Calculations on SrMoO3(SeO3) (P-1) with r²SCAN yield an electron density of states mass of 7.5 m_e, an effective density of conduction states at 300 K of 5.2e+20 per cm³, a distance to the next conduction band of 0.00 eV, a hole mass of 12 m_e, a hole density of states mass of 9.3 m_e and an effective density of valence states at 300 K of 7.1e+20 per cm³.

Calculations on Sc2CrVO6 (R3) with r2SCAN+U yield an electron density of states mass of 29 m_e, an effective density of conduction states at 300 K of 3.9e+21 per cm³, a distance to the next conduction band of its spin of 0.64 eV, a hole mass of 33 m_e, a hole density of states mass of 24 m_e and an effective density of valence states at 300 K of 3e+21 per cm³.